Calculated properties

[r²SCAN+rVV10 shifted to the HSE06 gap] C₁₆H₁₅N₃OS (P-1, #2): lowest photon energy with direct absorption coefficient α_dir ≥ 1 μm⁻¹ = 4.51 eV, calculated energy difference ΔE (absorption onset minus band gap) = 0.06 eV, lowest photon energy with direct absorption coefficient α_dir ≥ 10 μm⁻¹ = 4.76 eV, α_dir(589 nm) = 0.00 per μm, maximum theoretical PV efficiency for a 0.5-micrometer-thick absorber (direct absorption only) = 0.0 %
[HSE06] As₂In₅P₃ (C2/m, #12), Ge-on-P substitution (site 2 of 2), substituted fraction x = 1/9: mean density of states in a window of roughly ±0.4 eV centred on E_F = 0.408 states/eV per atom
[optPBE-vdW] F₇PSn (P-1, #2): calculated E_g^dir = 4.950 eV
[r²SCAN+rVV10] C₁₂H₂₁NO₄ (P1, #1): formation energy per atom = -0.33 eV per atom
[r²SCAN] OSc₃Zn₃ (Fd-3m, #227), (110) face, top layer Sc₂Zn₃O, then Zn: vacuum work function = 3.46 eV
[r²SCAN] Ir₃Mo (P6₃/mmc, #194): lowest Γ-point phonon frequency excluding acoustic modes (imaginary reported as negative) = 101.3 cm⁻¹
[r²SCAN0] Hf₃Mg₂O₈ (P4₃32, #212) (remark: without LO-TO splitting): highest phonon wavenumber at q = 0 (without LO–TO splitting) = 729 cm⁻¹
[PET-OMat-S (machine-learned potential)] CrNi₈ (I4/mmm, #139): bulk modulus B_0 = 195 GPa